Q: What does DFT-r2SCAN give for Au7Pd in Fm-3m?
A: The G is 25.2 GPa, the tensile modulus is 71.9 GPa, the Poisson's coefficient ν is 0.42, the theoretical density is 18 g/cm^3, the bulk modulus under hydrostatic loading is 158 GPa and the A^U is 0.93.